r2SCAN+rVV10 gives YAs<sub>2</sub>O<sub>4</sub>I (space group Amm2, orthorhombic) a change of the mean refractive index with pressure of 23.74 10⁻³ per GPa, a largest stress-optic coefficient of 22.67 per TPa, a largest acousto-optic figure of merit for longitudinal sound of 32.37 10⁻¹⁵ s³/kg and a largest Brillouin figure n⁷p²/ρv of 1198 10⁻⁹ m² s/kg. r2SCAN+rVV10 gives Cs<sub>6</sub>PdAu<sub>4</sub>H<sub>18</sub> (space group I4/mmm, tetragonal) a change of the mean refractive index with pressure of 71.56 10⁻³ per GPa, a largest stress-optic coefficient of 138.4 per TPa, a largest acousto-optic figure of merit for longitudinal sound of 443.15 10⁻¹⁵ s³/kg and a largest Brillouin figure n⁷p²/ρv of 1683.1 10⁻⁹ m² s/kg. r2SCAN+rVV10 gives B2 RbI a change of the mean refractive index with pressure of 33.07 10⁻³ per GPa, a largest stress-optic coefficient of 5.73 per TPa and a largest acousto-optic figure of merit for longitudinal sound of 20.8 10⁻¹⁵ s³/kg. DFT-r2SCAN predicts that CsTaO<sub>2</sub>F<sub>2</sub> (space group P-62m, hexagonal) has a change of the mean refractive index with pressure of 15.24 10⁻³ per GPa, a largest stress-optic coefficient of 11.25 per TPa, a largest acousto-optic figure of merit for longitudinal sound of 9.51 10⁻¹⁵ s³/kg and a largest Brillouin figure n⁷p²/ρv of 143.2 10⁻⁹ m² s/kg. DFT-r2SCAN predicts that Na6CdO4 (space group P63mc) has a change of the mean refractive index with pressure of -6.07 10⁻³ per GPa, a largest stress-optic coefficient of 4 per TPa, a largest acousto-optic figure of merit for longitudinal sound of 2.26 10⁻¹⁵ s³/kg and a largest Brillouin figure n⁷p²/ρv of 90.4 10⁻⁹ m² s/kg. r2SCAN+rVV10 predicts that rhombohedral perovskite CsGeCl<sub>3</sub> has a change of the mean refractive index with pressure of 138.65 10⁻³ per GPa, a largest stress-optic coefficient of 69.99 per TPa, a largest acousto-optic figure of merit for longitudinal sound of 391.9 10⁻¹⁵ s³/kg and a largest Brillouin figure n⁷p²/ρv of 6003.7 10⁻⁹ m² s/kg. r2SCAN+rVV10 gives Ra2SbI (space group R-3m) a change of the mean refractive index with pressure of 48.92 10⁻³ per GPa, a largest stress-optic coefficient of 30.38 per TPa, a largest acousto-optic figure of merit for longitudinal sound of 138.4 10⁻¹⁵ s³/kg and a largest Brillouin figure n⁷p²/ρv of 1140.9 10⁻⁹ m² s/kg. r2SCAN+rVV10 gives Lu4Nb3O12(AsO4) (space group P-4) a change of the mean refractive index with pressure of 3.19 10⁻³ per GPa, a largest acousto-optic figure of merit for longitudinal sound of 2.73 10⁻¹⁵ s³/kg and a largest Brillouin figure n⁷p²/ρv of 93.9 10⁻⁹ m² s/kg. r2SCAN+rVV10 gives Rb<sub>2</sub>CaH<sub>4</sub> (space group I4/mmm, tetragonal) a change of the mean refractive index with pressure of 14.29 10⁻³ per GPa, a largest stress-optic coefficient of 4.3 per TPa, a largest acousto-optic figure of merit for longitudinal sound of 2.82 10⁻¹⁵ s³/kg and a largest Brillouin figure n⁷p²/ρv of 86.1 10⁻⁹ m² s/kg. r2SCAN+rVV10 predicts that Hg<sub>3</sub>S<sub>2</sub>I<sub>2</sub> (space group Imma, orthorhombic) has a change of the mean refractive index with pressure of 44.58 10⁻³ per GPa, a largest stress-optic coefficient of 146.24 per TPa, a largest acousto-optic figure of merit for longitudinal sound of 157.4 10⁻¹⁵ s³/kg and a largest Brillouin figure n⁷p²/ρv of 1414.4 10⁻⁹ m² s/kg. DFT-PBEsol predicts that TlAlMo<sub>2</sub>O<sub>8</sub> (space group P-3m1, trigonal) has a change of the mean refractive index with pressure of 23.52 10⁻³ per GPa, a largest stress-optic coefficient of 23.55 per TPa, a largest acousto-optic figure of merit for longitudinal sound of 40.45 10⁻¹⁵ s³/kg and a largest Brillouin figure n⁷p²/ρv of 636.7 10⁻⁹ m² s/kg. DFT-r2SCAN predicts that LuCuS2 (space group P3m1) has a change of the mean refractive index with pressure of 12.54 10⁻³ per GPa, a largest stress-optic coefficient of 27 per TPa and a largest acousto-optic figure of merit for longitudinal sound of 17.07 10⁻¹⁵ s³/kg.